Formula & Symmetry & System & experimental value & Method & Remark & Result \\
\hline
YRu2Ga2C & P4/mmm & - & - & DFT (r2SCAN) & - & elastic constant (C11) 370 GPa; elastic constant (C12) 132 GPa; elastic constant (C13) 87.7 GPa; elastic constant (C33) 253 GPa; elastic constant (C44) 68.6 GPa; elastic constant (C66) 139 GPa \\
SrCd2Sb2 & P-3m1 & holes & - & r2SCAN+SOC & The undoped crystal's own electrons and holes change the coefficient by 10 μV/K or more up to 10¹⁸ per cm³ at 300 K, up to 10¹⁹ at 600 K and up to 10¹⁹ at 900 K, and the second set's often at heavier doping and lower temperature too. Those values, of which some even have their sign reversed, hang on the gap, and on giving electrons and holes the same relaxation time. r2SCAN usually makes a gap too narrow. HSE06 gives these bands a gap of 0.40 eV & Seebeck coefficient at 300 K (doping 1e+18 per cm³) 271 μV/K; Seebeck coefficient at 300 K (doping 1e+19 per cm³) 154 μV/K; Seebeck coefficient at 300 K (doping 1e+20 per cm³) 79 μV/K \\
Heusler MgNi2Sb & - & - & - & optB88-vdW & - & lowest optical phonon at the zone centre (negative if imaginary) 96.26 cm⁻¹ \\
Ni(100) grown on TbMg(100), coincidence cell 2 & - & - & - & r2SCAN+rVV10 & - & work of separation 3.71 J/m²; shortest distance across 2.46 Å; contact potential 2.08 eV \\
Ba3(PO4)2 & R-3m & - & - & r2SCAN with HSE06 band edges & - & p type limit above valence band 0.87 eV; n type limit below conduction band 1.76 eV \\
Li2AlH5 & P4/mmm & - & - & SevenNet-l3i5 (machine-learned potential) & - & lowest optical phonon at the zone centre (negative if imaginary) -519.5 cm⁻¹ \\
BaCo2Al5 & Immm & - & - & DFT (r2SCAN) & - & states at the Fermi level per eV per atom of its element (Ba 5d) 0.43; states at the Fermi level per eV per atom of its element (Co 3d) 0.83; states at the Fermi level per eV per atom of its element (Al 3p) 0.27 \\
C7H7CoNO6 & C2/c & - & - & r2SCAN+rVV10 & - & formation energy -0.66 eV/atom \\
moganite (SiO2) & - & shear strain of +1.5% between the [010] and [001] directions & unstrained SiO2 (quartz): refractive index = 1.544 (at 589 nm, single tabulated index); unstrained SiO2 (α-quartz, P3121): exciton binding energy = 0.6 eV (single crystal, approximate, absorption edge minus first exciton peak) & HSE06+BSE & - & binding energy of the lowest direct exciton 1.103 eV; refractive index at 589 nm with excitons 1.603 \\
RbCdCrCl6 & P312 & titanium-for-chromium substitution, substituted fraction x = 1/6 & - & hybrid DFT (HSE06) & - & lattice constant a 6.589 Å; lattice constant c 7.288 Å; mean distance from the doped site to its 6 nearest neighbours 2.439 Å; change in volume per atom 0.483 % \\
Rb3NaIrO6 & R-3c & - & - & DFT (r2SCAN) & - & mean Bader charge (Rb) 0.87 e; mean Bader charge (Na) 0.88 e; mean Bader charge (Ir) 2.55 e; mean Bader charge (O) -1.00 e \\
MgPt2Al & P4/mmm & - & - & DFT (r2SCAN) & - & elastic constant (C11) 273 GPa; elastic constant (C12) 85.8 GPa; elastic constant (C13) 124 GPa; elastic constant (C33) 229 GPa; elastic constant (C44) 81.1 GPa; elastic constant (C66) 68.7 GPa \\